DFT results

Compound  Space group  Theory  Result
monoclinic Br₆Hg₂Rb₂U  C2/m, no. 12  r²SCAN+rVV10  band centre from the valence band top (filled shells, U 5f) -0.72 eV; electrons per atom (filled shells, Br 4p) 5.4; band centre from the valence band top (filled shells, Br 4p) -2.61 eV
LiCd2AlTe4  I-4  r²SCAN+rVV10  band centre from the valence band top (filled shells, Te 5p) -1.80 eV
orthorhombic AgCsPaS₃  Cmcm, no. 63  r²SCAN+rVV10  band centre from the valence band top (filled shells, Pa 5f) -1.19 eV; electrons per atom (filled shells, S 3p) 4.7; band centre from the valence band top (filled shells, S 3p) -3.62 eV
monoclinic Cd₃Cl₈Tl₂  C2/m, no. 12  r²SCAN+rVV10  band centre from the valence band top (filled shells, Cl 3p) -1.88 eV
K2BaNp2S7  I4/mmm  r²SCAN+rVV10  band centre from the valence band top (filled shells, Np 5f) -1.41 eV; electrons per atom (filled shells, S 3p) 4.6; band centre from the valence band top (filled shells, S 3p) -2.23 eV
orthorhombic Cs₂SiTe₄Zn  Fddd, no. 70  r²SCAN+rVV10  band centre from the valence band top (filled shells, Te 5s) -10.36 eV; electrons per atom (filled shells, Te 5p) 4.7; band centre from the valence band top (filled shells, Te 5p) -1.73 eV
orthorhombic AgS₄SbSn  Imma, no. 74  DFT (r2SCAN)  band centre from the valence band top (filled shells, Sb 5s) -7.93 eV; electrons per atom (filled shells, Sb 5p) 2.2; electrons per atom (filled shells, S 3p) 4.7; band centre from the valence band top (filled shells, S 3p) -3.27 eV
tetragonal Br₂Cl₄HfRb₂  I4/mmm, no. 139  r²SCAN+rVV10  band centre from the valence band top (filled shells, Cl 3p) -1.76 eV
trigonal HgI₆La₂  P3̄1m, no. 162  r²SCAN+rVV10  band centre from the valence band top (filled shells, I 5p) -2.49 eV
orthorhombic CoCsNpSe₃  Cmcm, no. 63  r²SCAN+rVV10  band centre from the valence band top (filled shells, Np 5f) -0.88 eV; electrons per atom (filled shells, Se 4p) 4.7; band centre from the valence band top (filled shells, Se 4p) -2.78 eV
orthorhombic CsIn₇S₉  Pmmn, no. 59  r²SCAN+rVV10  band centre from the valence band top (filled shells, S 3p) -2.11 eV
rhombohedral CuInSe₈Ti₄  R3m, no. 160  DFT (r2SCAN)  band centre from the valence band top (filled shells, Ti 3d) -2.17 eV; electrons per atom (filled shells, Se 4p) 4.7; band centre from the valence band top (filled shells, Se 4p) -3.39 eV